Calculated properties

Calculations on orthorhombic Ni2 Sn1 Zr2 (Cmmm) with HISS yield a lowest zone-center optical phonon frequency (negative if imaginary) of 95.43 cm⁻¹. With DD-RSH-CAM, we obtain for a vacant Se site in trigonal Ge2 Sb2 Se5 (P-3m1) (2d site at (1/3, 2/3, 0.41)) (remark: further charges may be stable) a charge-state transition level (2+/+) referenced to the VBM of 0.31 eV, a charge-state transition level (2+/+) under the CBM of 0.00 eV, a charge-state transition level (+/0) referenced to the VBM of 0.31 eV and a charge-state transition level (+/0) under the CBM of 0.00 eV. Calculations on SrMo2O2(P2O7)2 (P21/c) with r2SCAN+U yield a pressure coefficient of the band gap dE_g/dP of 15.5 meV/GPa, a computed derivative of the band gap with respect to ln V of -1.18 eV, a computed dE_g^dir/d ln V of -1.21 eV, a volume dependence of the magnetic moment, ∂ln m/∂ln V of 0.17 and a K of 76.0 GPa. With HSE12s, we obtain for the (11-20) surface of Hf2PtNiSi2 (R3m) (8.3 Å film) a computed minimum direct energy gap of 0.341 eV. With r2SCAN+rVV10, we obtain for Cu (100)/SnO2 (100) (remark: this method failed a lab check: work of separation) an ideal work of separation of 1.41 J/m2. With r2SCAN and r2SCAN+rVV10, we obtain for tetragonal La2 Se4 Sr1 (I-42d) a max. EO coefficient r_ij of 1.08 pm/V, a maximum n³r of 21.8 pm/V and a largest n³r divided by the dielectric constant along the field of 1.16 pm/V. Calculations on the (110) surface of orthorhombic Rb2 Se2 Te1 (Cmc21) (outermost layer Rb, subsurface Se and Te, from the bulk band edges) with HSE06 yield a surface ionization potential of 4.37 eV. Calculations on orthorhombic Co5 Mn1 Tl6 (Cmmm) (+2% equibiaxial strain in (001), other strain components zero) with PBEsol yield an average nearest-neighbor distance of 2.741 angstrom, a shortest Co–neighbor distance in the first coordination shell of 2.683 angstrom and a distance from Co to its farthest first-shell neighbor of 3.224 angstrom. With r2SCAN+rVV10, we obtain for Hf3Nb3Ru4Ir2 (P4/mmm) (on the lattice of Hf3Zr3Ru4Ir2) a computed energy band gap of 0.00 eV. Calculations on monoclinic K1 Te6 Th2 Tl3 (C2/m) with r2SCAN+rVV10 yield a Th quadrupolar coupling constant C_Q (absolute value) of 827 MHz and a highest Th NQR frequency of 234 MHz. With rigid-ion Morse (force field), we obtain for B8 BaO an average volume per atom of 20.9 Å³ per atom. Calculations on a defect pair of B on the Ga site and interstitial H in As1 Ga1 with HSE06 yield a charge-state transition level (+/0) referenced to the VBM of 0.43 eV, a charge-state transition level (+/0) under the CBM of 0.92 eV, a charge-state transition level (0/-) referenced to the VBM of 0.55 eV and a charge-state transition level (0/-) under the CBM of 0.80 eV. Calculations on W on the Ta site in trigonal Cs1 O12 Se2 Ta3 (P-3m1) (2d site at (1/3, 2/3, 0.3)) with DD-RSH-CAM (remark: further charges may be stable) yield a charge-state transition level (+/0) referenced to the VBM of 4.31 eV, a charge-state transition level (+/0) under the CBM of 1.46 eV, a charge-state transition level (0/2-) referenced to the VBM of 4.62 eV and a charge-state transition level (0/2-) under the CBM of 1.16 eV. Calculations on trigonal Ca1 Mg2 P2 (P-3m1) with HSE06 yield an average volume per atom of 21.5 Å³ per atom. Calculations on monoclinic Na1 O8 P3 (C2/m) (-2% [001] uniaxial strain) with CHGNet 0.3.0 (machine-learned potential) yield an average volume per atom of 11.2 Å³ per atom. Calculations on the Bi4Ge3O12 (110)/SiC (110) [F-43m] interface with r2SCAN+rVV10 with HSE06 band edges yield a VBO (Bi4Ge3O12 − SiC) of -1.40 eV and a CBO (Bi4Ge3O12 − SiC) of 0.957 eV.